Simulation summary

With r²SCAN, we obtain for TaCoNiIr [Pmmm] a logarithmic volume derivative of the magnetic moment of 2.38 and a bulk modulus (K) of 266 GPa.

With r2SCAN+rVV10, we obtain for 1L-PtSe2 supported on Au(110) an energy per unit area to separate the interface into unrelaxed slabs of 0.937 J m-2, a sheet-to-surface distance of 2.40 Å, a contact work function of 5.04 eV and a shift of the vacuum level caused by the 2D overlayer of -0.194 eV.

With r²SCAN, we obtain for orthorhombic perovskite CoNdO3 (remark: 4f moments left out) a magnetization M of 0.00 μB/atom.

With r²SCAN, we obtain for Au2MgBa8 [C2/m] a ρλ along the worst axis of 43.9 ×10⁻¹⁶ Ω m².

Calculations on Ni2ScLaSi4 [Amm2] with r²SCAN yield an elastic tensor component C44 of 68.6 GPa, an elastic tensor component C55 of 77.5 GPa and an elastic tensor component C66 of 61.6 GPa.

With r2SCAN+rVV10, we obtain for GaAgTeS [I212121] a distance to the convex hull of 34 meV per atom, a cohesion energy of 3.37 eV per atom, a ρ_calc of 5.55 g cm⁻³ and a formation energy with SOC of -0.423 eV per atom.

With r2SCAN+D3(BJ), we obtain for BiSbSeTe2 [P2/m] (uniaxially strained by -1.5% along [010]) a calculated band gap of 0.37 eV.

Calculations on Sn4Co3 [R-3m] (keeping the Rh3Sn4 lattice) with HSE06 yield a calculated band gap of 0.00 eV.